DFT results

1. InGa3O6 (space group Cm): r2SCAN (remark: without LO-TO splitting) highest optical phonon frequency at Γ 769 1/cm